Computed values

| formula | symmetry | method | remark | magnetic moment per formula unit [μB] |
|---|---|---|---|---|
| monoclinic Tl3PbBi | #12 | r2SCAN+rVV10 | - | 0.00 |
| rhombohedral NiMn3O8 | #166 | r2SCAN+U | - | 0.00 |
| monoclinic Cr3MoFeCoB4 | #6 | PBE | another spin order may be lower | 2.28 |
| Ti2Co | I4/mmm | LDA | - | 0.00 |
| cubic perovskite CaNiH3 | - | r2SCAN | - | 0.00 |
| tetragonal RbTaN2 | #129 | r2SCAN+rVV10 | - | 0.00 |
| triclinic Ba6Mo5O20(BO3) | #2 | r2SCANh | the magnetic order is undecided | 1.00 |
| orthorhombic FeInHf2O6 | #73 | r2SCAN+U | the magnetic order is undecided | 0.00 |
| PtNi3O6 | R3 | HSE06 | not the ground state | 4.0 |
| tetragonal Nb2Ru5SiB2 | #127 | r2SCAN | - | 0.00 |
| rhombohedral Zr2BSe | #166 | r2SCAN | - | 0.00 |
| orthorhombic LuEu2Ge3 | #70 | PBE+U | another spin order may be lower | 14.31 |
| monoclinic Mn3FePb2F12 | #5 | r2SCAN+rVV10 | another spin order may be lower | 19.00 |
| Hg3ScBr6 | C2/m | r2SCAN+rVV10 | - | 0.00 |
| orthorhombic K3CdAsTe | #26 | r2SCAN | - | 0.00 |
| monoclinic nickel(II) tungstate | - | SCAN | other calculations of this phase find no net moment | 2.00 |
| rhombohedral GaAcO3 | #167 | r2SCAN | - | 0.00 |
| tetragonal Rb2ThUO6 | #123 | r2SCAN | - | 0.00 |
| trigonal K3Nb3O6(BO3)2 | #157 | r2SCAN | - | 0.00 |
| olivine-type Mg2SiS4 | Pnma | r2SCAN | - | 0.00 |
| Ni3Ge2Sb | Cmcm | r2SCAN | - | 0.00 |
| cubic YMg3 | #221 | r2SCAN | - | 0.00 |
| Ba3LaTl4 | P4/mmm | r2SCAN | - | 0.00 |
| LiAg3Ir2O6 | C2/m | PBE | - | 1.99 |